Pt3Pd3Ag3InGa2 [Cmm2, orthorhombic] by r²SCAN -> cell volume 379.6 Å³, number of atoms in the cell 24